Simulation summary

With r2SCAN+rVV10 with HSE06 band edges, we obtain for F-43m CdSe(111)A on P63/mmc MoSe2(0001) a valence offset (film less substrate) of -0.866 eV and a conduction offset (film less substrate) of -0.877 eV.

Calculations on the TiS₃(10-1)/Ga₂AsP(100) [zincblende (110)] interface with r2SCAN+rVV10 with HSE06 band edges yield a valence offset (film less substrate) of 0.29 eV and a conduction offset (film less substrate) of -0.38 eV.

Calculations on the hexagonal BN(0001)/cubic GeTe(100) interface, coincidence cell 3 with r2SCAN+rVV10 with HSE06 band edges yield a valence offset (film less substrate) of -2.09 eV and a conduction offset (film less substrate) of 3.15 eV.

With r2SCAN+rVV10 with HSE06 band edges, we obtain for Pnma SrCO3(100) on P-3m1 HfSe2(0001) a valence offset (film less substrate) of -1.23 eV and a conduction offset (film less substrate) of 4.17 eV.

Calculations on the SiGe(110)/InGaP₂(100) [zincblende (110)] interface with r2SCAN+rVV10 (remark: not checked against measurements) yield a valence offset (film less substrate) of 0.54 eV and a conduction offset (film less substrate) of -0.16 eV.

With r2SCAN+rVV10 with HSE06 band edges, we obtain for P213 OsSi(110) on F-43m GaAs(110) a valence offset (film less substrate) of 0.760 eV and a conduction offset (film less substrate) of 0.248 eV.

With r2SCAN+rVV10 with HSE06 band edges, we obtain for Fm-3m HfO2(111) on I4/mmm Pr2O2Te(101) (remark: 4f levels left out) a valence offset (film less substrate) of -4.71 eV and a conduction offset (film less substrate) of -1.53 eV.

With r2SCAN+rVV10 with HSE06 band edges, we obtain for Pnnm CaCl2(110) on P-4m2 AlInP2(100) [zincblende (110)] a valence offset (film less substrate) of -2.97 eV and a conduction offset (film less substrate) of 1.88 eV.